First-principles data

## BaHgS₂ in Pmc2₁
vdW-DF2 results
unit cell volume (Z = 4): 495.0 Å³

## NNiPrSi in P4/nmm
r²SCAN results
conventional cell volume (Z = 2): 118.9 Å³
volume per atom: 14.86 Å³

## AlCaCuS₃ in Cmcm
GGA-PBEsol results
unit cell volume: 412.7 Å³
number of formula units Z: 4

## ordered Cd₀.₄Hg₀.₄Zn₀.₂Se in R3m
PET-OMat-S (machine-learned potential) results
cell volume (hexagonal axes): 869.5 Å³
number of atoms in the cell: 30
volume per atom: 28.98 Å³

## Ir₂Si in Fm3̄m
PET-OMat-S (machine-learned potential) results
unit cell volume (12 atoms): 180.8 Å³
volume per atom: 15.07 Å³

## Y3CuAl3Sn2 in P-62m
GGA-PBEsol results
conventional cell volume: 191.3 Å³
number of atoms in the cell: 9

## C₂Rb₂ in P6̄2m
r²SCAN results
cell volume: 329.0 Å³
number of atoms in the cell: 12

## CuIn₂LiSe₄ in I4̄
r²SCAN results
cell volume (16 atoms): 405.4 Å³

## O₆ScSr₂V in P4/mmm
PET-OMAD-S (machine-learned potential) results
cell volume V (Z = 1): 121.9 Å³

## Ti2InN in R-3m
r²SCAN results
volume of the conventional unit cell (hexagonal axes, 12 atoms): 172.1 Å³

## AsNaRh in P2₁3
r²SCAN results
unit cell volume: 262.2 Å³
number of formula units Z: 4

## Pd₅Sb in C2/m
r²SCAN results
conventional cell volume: 381.6 Å³
number of formula units Z: 4

## CuNi₅Si₃ in P6₃/mcm
r²SCAN results
unit cell volume: 194.6 Å³
number of formula units Z: 2
volume per atom: 10.81 Å³

## CoISc in F4̄3m
r²SCAN results
cell volume V (12 atoms): 231.1 Å³
volume per atom: 19.26 Å³

## GdNiHg2Ga2 in Cmcm
PBE+U results
volume of the unit cell: 487.4 Å³
number of atoms in the cell: 24

## Ba₂CuO₆Re in I4mm
r²SCAN results
unit cell volume (Z = 2): 273.4 Å³